Computed values

PET-MAD (a learned potential that was trained on r²SCAN), at its own relaxed structure and not DFT's predicts that cubic HfMo₂ (Fd3̄m, no. 227) has a conventional cell volume (24 atoms) of 427.9 Å³.

r²SCAN gives cubic Hg₃MgTe₄ (P4̄3m, no. 215) a volume of the unit cell of 280.4 Å³ and a number of atoms in the cell of 8.

rigid-ion Morse (force field) gives orthorhombic Mg₂TiO₄ (dimagnesium titanate) (Pbam, no. 55) a cell volume V of 146.0 Å³, a number of atoms in the cell of 14 and a volume per atom of 10.43 Å³.

optB88-vdW gives CdCl2-type cadmium(II) bromide (R3̄m, no. 166) a unit cell volume (hexagonal axes) of 264.6 Å³ and a number of atoms in the cell of 9.

PBE gives LiCaGaF6 (P-31c) a cell volume V of 228.1 Å³ and a number of formula units Z of 2.

r²SCAN gives RbKSnO3 (C2/c) a conventional cell volume (24 atoms) of 447.8 Å³.

r²SCAN gives Cu7Ge (P21/m) a unit-cell volume of 190.1 Å³ and a number of atoms in the cell of 16.

r²SCAN+rVV10 predicts that tetragonal GeHfLi₂O₅ (P4/nmm, no. 129) has a unit-cell volume of 203.0 Å³ and a number of formula units Z of 2.

r²SCAN gives β1-PdZn a cell volume V of 27.84 Å³ and a number of formula units Z of 1.

r²SCAN+rVV10 gives Nb3VTe8 (P-6m2) a unit cell volume (Z = 1) of 324.7 Å³ and a volume per atom of 27.06 Å³.

PBEsol gives tetragonal Mg₅S₆Zn (P4/mmm, no. 123) a volume of the unit cell (12 atoms) of 205.3 Å³.

r²SCAN predicts that hexagonal Ge₃Pd₆Sr₂ (P6̄2m, no. 189) has a conventional cell volume of 213.5 Å³ and a number of formula units Z of 1.

PBEsol gives InAu2SbBi2 (Cm) a unit cell volume of 316.4 Å³ and a number of formula units Z of 2.

PBEsol predicts that wurtzite AlN (P63mc) has a cell volume of 42.37 Å³, a number of formula units Z of 2 and a volume per atom of 10.59 Å³.

SCAN predicts that monoclinic Si₆TaVZr (P2, no. 3) has a unit cell volume (9 atoms) of 129.8 Å³.

optB88-vdW gives rhombohedral Al₅As₃P₂ (R3m, no. 160) a volume of the unit cell (hexagonal axes) of 682.1 Å³, a number of atoms in the cell of 30 and a volume per atom of 22.74 Å³.

r²SCAN gives hexagonal B₂Be₂ScTa (P6̄m2, no. 187) a volume of the unit cell of 64.62 Å³ and a number of formula units Z of 1.

MACE-MPA-0 (machine-learned potential) predicts that CaPbHf2O6 (P4mm) has a conventional cell volume of 143.2 Å³ and a number of formula units Z of 1.

LDA+U predicts that MnNiF4 (Cmmm) (remark: not the ground state) has a unit cell volume of 135.4 Å³ and a number of atoms in the cell of 12.

LDA predicts that tetragonal Ge₂HfPt (P4/nmm, no. 129) has a unit-cell volume (Z = 2) of 131.4 Å³.

MACE-MPA-0 (machine-learned potential) gives orthorhombic BaO₆PbRu₂ (Imm2, no. 44) a cell volume V of 263.0 Å³, a number of atoms in the cell of 20 and a volume per atom of 13.15 Å³.

SevenNet-l3i5 (machine-learned potential) predicts that tetragonal C₅Si₄Sn (I4̄, no. 82) has a unit cell volume of 229.5 Å³ and a number of formula units Z of 2.

PBEsol gives La2ZnZrO6 (R-3) a volume of the conventional unit cell (hexagonal axes) of 392.9 Å³ and a number of formula units Z of 3.

HSE06 predicts that triclinic AgBaO₄ (P1̄, no. 2) has a cell volume of 192.1 Å³ and a number of atoms in the cell of 12.

PET-MAD-S 1.6+D3(BJ) (machine-learned potential) predicts that rhombohedral Cs₄I₁₂SnZr (R3̄m, no. 166) has a conventional cell volume (hexagonal axes, 54 atoms) of 2318 Å³.

PBEsol gives MgInAsSe (R3m) a unit cell volume (hexagonal axes) of 329.1 Å³, a number of atoms in the cell of 12 and a volume per atom of 27.42 Å³.

r²SCAN+rVV10 gives monoclinic AlInN₄Sn₃ (Pm, no. 6) a unit-cell volume of 1341 Å³ and a number of atoms in the cell of 72.

r²SCAN gives BiMg2O4 (Fd-3m) a volume of the conventional unit cell of 689.9 Å³ and a number of atoms in the cell of 56.

r²SCAN+rVV10 predicts that orthorhombic CoCuGe₂Zr₂ (Pmc2₁, no. 26) has a unit cell volume (12 atoms) of 189.1 Å³.

PET-OMat-S (machine-learned potential) predicts that orthorhombic Ag₅IrNi₆ (Immm, no. 71) has a cell volume (24 atoms) of 333.9 Å³.

r²SCAN gives wurtzite lithium fluoride a volume of the conventional unit cell (4 atoms) of 39.36 Å³ and a volume per atom of 9.840 Å³.

MACE-MPA-0+D3(BJ) (machine-learned potential) predicts that PbSb2O6-type CaSb2O6 (P-31m) has a cell volume (Z = 1) of 121.6 Å³.